Crystal  Symmetry  Method  Result
SnMoTi<sub>2</sub>  P4/mmm  r2SCAN  principal component of the electric field gradient at the titanium site -5.75 ×10²¹ V/m²; asymmetry parameter η of the Ti EFG tensor 0.23; abs(C<sub>Q</sub>) for Ti 34.3 MHz; highest nuclear quadrupole resonance frequency of titanium 7.32 MHz; principal component of the electric field gradient at the molybdenum site -6.04 ×10²¹ V/m²; asymmetry parameter η of the Mo EFG tensor 0.00
NiCa<sub>5</sub>  Pnma  r2SCAN  principal component of the electric field gradient at the nickel site -2.05 ×10²¹ V/m²; asymmetry parameter η of the Ni EFG tensor 0.64; abs(C<sub>Q</sub>) for Ni 8.04 MHz; highest nuclear quadrupole resonance frequency of nickel 4.29 MHz